DFT results

As3GeSi2 (Cmc21) was studied in r2SCAN+rVV10, where its maximum eigenvalue of the hole effective-mass tensor equals 0.73 m_0, its VB1–VB2 splitting at the VBM equals 1.25 eV, its minimum splitting between the top two valence bands near the VBM equals 1.15 eV and its absolute VBM offset between spin channels equals 0.00 eV.

NaBiSe2 (C2/c) was studied in r2SCAN+rVV10, where its maximum eigenvalue of the hole effective-mass tensor equals 1.35 m_0, its VB1–VB2 splitting at the VBM equals 0.47 eV, its minimum splitting between the top two valence bands near the VBM equals 0.17 eV and its absolute VBM offset between spin channels equals 0.00 eV.